Computed values

NiTeO₄ [#74]; r²SCAN+U; maximum phonon wavenumber: 749 cm⁻¹; highest zone-center longitudinal optical phonon frequency: 749 cm⁻¹; average phonon frequency: 389 cm⁻¹; first-moment Debye temperature: 746 K; largest phonon band gap: 41 cm⁻¹; zero-point energy correction: 72.3 meV per atom
In3Ga3Sb2P4 [Cm], +0.8% biaxial strain in the (001) plane; PBEsol (remark: without LO-TO splitting); maximum zone-center phonon frequency (no LO-TO splitting): 338 cm⁻¹
Cs₃Cu₂HgCl₉ [#164]; HSE06; maximum magnitude of the atomic-sphere moment μ(Cu): 0.68 Bohr magnetons
C₃H₇O₂N [#2]; r²SCAN+rVV10; B/G ratio: 2.31; longitudinal speed of sound: 3.68 km/s; transverse wave speed c_T: 1.93 km/s; Debye-averaged speed of sound: 2.16 km/s; Debye temperature (Θ_D): 312 K; minimum lattice thermal conductivity κ_min: 0.99 W m-1 K-1
C₁₅H₁₇N₃O [#2]; r²SCAN+rVV10; theoretical minimum direct band gap: 2.96 eV
ZnSe [#186], -2.4% [112̄0] uniaxial strain, lateral dimensions fixed; PBEsol; theoretical energy band gap: 1.2 eV [measured: unstrained ZnSe (F-43m): band gap = 2.7 eV (bulk)]
OsSbTe [#14]; r²SCAN shifted to the HSE06 gap; theoretical absorption onset relative to the band gap: 0.33 eV; absorption threshold for vertical transitions at α = 10 μm⁻¹: 1.96 eV; direct-transition absorption coefficient α(589 nm): 14 per μm; ideal solar cell efficiency for a 0.5 μm thick absorber with direct absorption only: 21.1 %
AlSiTe₃ [#162], p-type conduction; HSE06 + spin-orbit coupling; S (900 K, doping 1e+18 cm⁻³): 706 uV/K; S (900 K, doping 1e+19 cm⁻³): 510 uV/K; S (900 K, doping 1e+20 cm⁻³): 321 uV/K; S (900 K, doping 1e+21 cm⁻³): 161 uV/K
GeSi7 [I-43m]; MPB, on r²SCAN with the gap of HSE06 (remark: the shortest wavelength that was tried); min. wavelength for anomalous dispersion (negative β_2) in a waveguide: 1234 nm
Mo2C [P-3m1]; LDA; softest optical mode frequency at q = 0 (negative if unstable): 204.7 cm⁻¹
Sc₂PtGe₂ [#127]; r2SCAN; V/N: 18 Å³/atom
C₈H₂₀N₂O₁₀ [#14]; r²SCAN+rVV10; splitting of the top two valence bands: 0.00 eV